Simulation summary

compound, space group, theory, result
PuI₄, "P1̄, #2", r²SCAN+rVV10, m*_e (∥ layers) 20 m₀; electron DOS mass m_de 12 m₀; N_C (300 K) 1e+21 per cm³; energy of the next same-spin conduction band above the lowest conduction band 0.00 eV; hole mass 2.1 m₀; hole eff. mass (in-plane) 1.5 m₀
SbSeI, "P2₁/m, #11", r²SCAN+rVV10, m*_e (∥ layers) 0.20 m₀; electron DOS mass m_de 0.32 m₀; N_C (300 K) 4.6e+18 per cm³; energy of the next conduction band above the lowest one 0.61 eV; hole mass 1.1 m₀; hole eff. mass (in-plane) 1.1 m₀
RaSn2O2(OH)2, P21/m, r²SCAN+rVV10, m*_e (∥ layers) 0.78 m₀; electron DOS mass m_de 1.4 m₀; N_C (300 K) 4.1e+19 per cm³; energy of the next conduction band above the lowest one 0.00 eV; hole mass 2.0 m₀; hole eff. mass (in-plane) 1.5 m₀
C₁₀H₁₄MnO₉, "P1̄, #2", r²SCAN+rVV10, m*_e (∥ layers) 19 m₀; electron DOS mass m_de 4.6 m₀; N_C (300 K) 2.5e+20 per cm³; energy of the next same-spin conduction band above the lowest conduction band 0.03 eV; DOS effective mass m*_DOS (holes) 13 m₀; valence band effective density of states N_v at 300 K 1.2e+21 per cm³
ScCrO₂Cl₂, "Pmm2, #25", r²SCAN+U+rVV10, m*_e (∥ layers) 1.7 m₀; electron DOS mass m_de 2.5 m₀; N_C (300 K) 9.8e+19 per cm³; energy of the next same-spin conduction band above the lowest conduction band 0.23 eV; ΔE from CBM to opposite-spin CBM 0.98 eV; hole mass 1.4 m₀
CuUCl6, Cm, r²SCAN+rVV10, m*_e (∥ layers) 25 m₀; electron DOS mass m_de 17 m₀; N_C (300 K) 1.8e+21 per cm³; energy of the next same-spin conduction band above the lowest conduction band 0.11 eV; hole mass 44 m₀; hole eff. mass (in-plane) 45 m₀
CuGaP₂Cl₄, "Ccce, #68", r²SCAN+rVV10, m*_e (∥ layers) 12 m₀; electron DOS mass m_de 8.9 m₀; N_C (300 K) 6.6e+20 per cm³; energy of the next conduction band above the lowest one 0.00 eV; hole mass 39 m₀; hole eff. mass (in-plane) 40 m₀
TlTcBr₆, "C2/m, #12", r²SCAN+rVV10, m*_e (∥ layers) 0.44 m₀; electron DOS mass m_de 1.2 m₀; N_C (300 K) 3.1e+19 per cm³; energy of the next same-spin conduction band above the lowest conduction band 0.82 eV; hole mass 0.49 m₀; hole eff. mass (in-plane) 0.33 m₀